Calculated properties

Compound	Space group	Theory	Reflectance (450 nm) [%]	Reflectance (550 nm) [%]	Reflectance (633 nm) [%]	Reflectance (650 nm) [%]
ZrSc₃	Imm2	r2SCAN	58	55	56	55
Bi₃CuZr₅	P6₃/mcm	r2SCAN	45	50	50	51
Sc2PtAuGe2	P3m1	r2SCAN	51	49	49	48
Ru2InSn	P4/mmm	r2SCAN	37	50	48	47
Pt₃MgY₂Ge₄	P4̄m2	r2SCAN	45	46	45	46
SnHoLi	P6₃mc	r2SCAN	39	49	54	54
BiAg₂Pd₂	C2/m	r2SCAN	51	58	59	60
Ag₅RhCa₆	Cmmm	r2SCAN	58	65	69	70
AlTi₄MgN₂	P6̄m2	r2SCAN	48	48	48	47
Bi₂PtPd₃	Immm	r2SCAN	61	65	65	65
Cu₂SrAs₂	I4/mmm	r2SCAN	41	48	42	42
W₅V₄Nb₂	P1̄	r2SCAN	55	57	59	59
Cu₈CaAs₄	I4/m	r2SCAN	45	46	44	43
DyNi4P2	P42/mnm	r2SCAN	40	48	53	54
Co₃Cu₃Se₈	R3̄m	r2SCAN	42	49	47	46
Cr₂ErSi₂	I4/mmm	r2SCAN	40	50	55	53
Th3Ni3Sn4	I-43d	r2SCAN	50	53	48	48
ScMg5In2	Amm2	r2SCAN	66	66	69	70
Ni₇Ti₃P₄	C2/m	r2SCAN	51	53	55	55
Mg3Ag4In	P4/mmm	r2SCAN	76	69	63	61
Al₂SrGe₂	I4/mmm	r2SCAN	53	49	45	44
GaZn₁₁Y	C2/m	r2SCAN	73	71	68	67
Rh₇Ni	Fm3̄m	r2SCAN	77	80	82	82
Bi₃GaBa	Pmn2₁	r2SCAN+rVV10	51	50	50	51
Ca2InSi2	P4/mbm	r2SCAN	48	47	43	45
BiCa₃P	P2/m	r2SCAN+rVV10	39	37	36	36
CuInS₂ (copper indium disulfide)	R3m	r2SCAN	26	25	26	26
Sc₈CO₃N₃	R3̄m	r2SCAN	16	27	27	28
Pt₂RuSc₃Ge₃	Amm2	r2SCAN	46	44	46	47
Ag₄NiLa₅	P4/mmm	r2SCAN	44	53	52	53
InCrZr₂	P4/mmm	r2SCAN	55	55	55	55
Fe5Si3	P63/mcm	r2SCAN	44	49	51	51